Computed values

zirconium oxyphosphate in No. 64, valence-band holes | HSE06 + spin-orbit coupling | Seebeck coefficient at 900 K (doping 1e+18 per cm³): 816 μV/K | Seebeck coefficient at 900 K (doping 1e+19 per cm³): 618 μV/K | Seebeck coefficient at 900 K (doping 1e+20 per cm³): 420 μV/K | Seebeck coefficient at 900 K (doping 1e+21 per cm³): 225 μV/K
La3Zn2Sb3O14 in R-3m, holes | r2SCAN + spin-orbit coupling | Seebeck coefficient at 900 K (doping 1e+18 per cm³): 776 μV/K | Seebeck coefficient at 900 K (doping 1e+19 per cm³): 578 μV/K | Seebeck coefficient at 900 K (doping 1e+20 per cm³): 380 μV/K | Seebeck coefficient at 900 K (doping 1e+21 per cm³): 184 μV/K
Se$_7$Sn$_5$ in No. 12, n-type carriers | r2SCAN + spin-orbit coupling (remark: The undoped crystal's own electrons and holes change the coefficient by 10 μV/K or more up to 10²¹ per cm³ at 300 K, up to 10²¹ at 600 K and up to 10²¹ at 900 K, and the second set's often at heavier doping and lower temperature too. Those values, of which some even have their sign reversed, hang on the overlap, and on giving electrons and holes the same relaxation time. r2SCAN can close a real gap. HSE06 gives these bands no gap) | Seebeck coefficient at 900 K (doping 1e+21 per cm³): -19 μV/K
KNaMoO2F4 in P4/nmm, holes | HSE06 + spin-orbit coupling (remark: The holes are so heavy that they may hop rather than move in bands, which the calculation assumes) | Seebeck coefficient at 900 K (doping 1e+18 per cm³): 853 μV/K | Seebeck coefficient at 900 K (doping 1e+19 per cm³): 654 μV/K | Seebeck coefficient at 900 K (doping 1e+20 per cm³): 456 μV/K | Seebeck coefficient at 900 K (doping 1e+21 per cm³): 257 μV/K
Ba$_2$Ga$_2$O$_7$Si in No. 4, n-type carriers | r2SCAN + spin-orbit coupling | Seebeck coefficient at 900 K (doping 1e+18 per cm³): -525 μV/K | Seebeck coefficient at 900 K (doping 1e+19 per cm³): -329 μV/K | Seebeck coefficient at 900 K (doping 1e+20 per cm³): -149 μV/K
AuCdRbS$_2$ in No. 54, n-type carriers | r2SCAN + spin-orbit coupling | Seebeck coefficient at 900 K (doping 1e+18 per cm³): -594 μV/K | Seebeck coefficient at 900 K (doping 1e+19 per cm³): -397 μV/K | Seebeck coefficient at 900 K (doping 1e+20 per cm³): -211 μV/K | Seebeck coefficient at 900 K (doping 1e+21 per cm³): -76 μV/K
Sr2InGaS5 in Cmc21, electrons | HSE06 + spin-orbit coupling | Seebeck coefficient at 900 K (doping 1e+18 per cm³): -621 μV/K | Seebeck coefficient at 900 K (doping 1e+19 per cm³): -424 μV/K | Seebeck coefficient at 900 K (doping 1e+20 per cm³): -235 μV/K | Seebeck coefficient at 900 K (doping 1e+21 per cm³): -90 μV/K
AsS$_2$ in No. 2, n-type carriers | HSE06 + spin-orbit coupling | Seebeck coefficient at 900 K (doping 1e+18 per cm³): -745 μV/K | Seebeck coefficient at 900 K (doping 1e+19 per cm³): -546 μV/K | Seebeck coefficient at 900 K (doping 1e+20 per cm³): -349 μV/K | Seebeck coefficient at 900 K (doping 1e+21 per cm³): -162 μV/K